Simulation summary

When the (010) surface of Na3SbO4 in P2/c (ending in Na over Na and 2 O) is calculated with r²SCAN, the outward shift δz of outer Na atoms with respect to mid-slab is -0.33 Å.
When Fm-3m Rh(110) on Pnma YAlO3(001) is calculated with r2SCAN+rVV10, the d_min (film–substrate) is 2.01 Å and the interface dipole potential is -0.123 eV.
We ran r²SCAN on the copper indium gallium selenide Cu2InGaSe4 in I-4 and found that its bulk modulus is 65 GPa.
When UGeI6 in C2/m is calculated with r2SCAN+rVV10, the m*_DOS,h is 3.2 m₀, the 300 K effective density of valence-band states N_V is 1.4e+20 cm^-3 and the spacing between the uppermost valence band and the next one of like spin is 0.06 eV.
We ran r2SCANh on Cs3KNa2P3H3 in R3 (remark: doubtful: it includes the strain energy of another functional's geometry) and found that its E_mix (ref. CsNaPH and CsKPH, both P3m1) is -0.225 meV per atom.
We ran r2SCAN+rVV10 on RbMnP in P4/nmm and found that its shear modulus μ is 21.0 GPa, its Young's modulus E is 50.7 GPa, its Poisson's ratio is 0.21, its ρ_calc is 3.94 g/cm³, its inverse volume compressibility is 27.0 GPa and its A_U is 1.6.
When ZrSe3 on PtTe2 is calculated with r2SCAN+rVV10 (remark: unreliable, as it has next to no gap), the interface binding energy is 16.44 meV Å⁻², the van der Waals gap is 3.607 Å and the interface dipole energy is 0.113 eV.
When the thallium nickel chloride Tl3NiCl6 in P21/c is calculated with r2SCAN+U+rVV10, the 6s orbital population per Tl atom (occupied states) is 1.8, the E_F-referenced center of mass of the occupied Tl 6s partial DOS is -3.78 eV, the 6p orbital population per Tl atom (occupied states) is 0.8, the 3d orbital population per Ni atom (occupied states) is 8.3, the E_F-referenced center of mass of the occupied Ni 3d partial DOS is -3.80 eV and the 3p orbital population per Cl atom (occupied states) is 5.5.
We ran r2SCAN+rVV10 on AgCuZnSnTe4 in I-4 and found that its formation energy from the elements is -0.23 eV atom⁻¹.
We ran r²SCAN on Nb3Ge5 in I4/mcm and found that its formation energy from the elements is 0.12 eV atom⁻¹.
We ran r²SCAN on HoZnIn in P63/mmc and found that its imaginary part of the interband dielectric function at 0.5 eV is 89, its imaginary part of the interband dielectric function at 0.75 eV is 25, its imaginary part of the interband dielectric function at 1 eV is 14, its imaginary part of the interband dielectric function at 1.25 eV is 22, its imaginary part of the interband dielectric function at 1.5 eV is 24 and its imaginary part of the interband dielectric function at 2 eV is 11.
When Rb2WCl2F4 in C2/m is calculated with r2SCAN+U, the 4p orbital population per Rb atom (occupied states) is 6.0, the rubidium 4p band centre (filled states only, valence band top at zero) is -9.77 eV, the 5d orbital population per W atom (occupied states) is 3.4, the tungsten 5d band centre (filled states only, valence band top at zero) is -3.70 eV, the 3p orbital population per Cl atom (occupied states) is 5.6 and the chlorine 3p band centre (filled states only, valence band top at zero) is -2.66 eV.